Simulation summary

Within DFT-PBEsol, Mg6HgO7 [R-3m] (remark: without LO-TO splitting) is found to have a top optical phonon of 656 cm⁻¹.
Within DFT-PBEsol, SnZr2 [P63/mmc, No. 194] (remark: without LO-TO splitting) is found to have a top optical phonon of 223 cm⁻¹.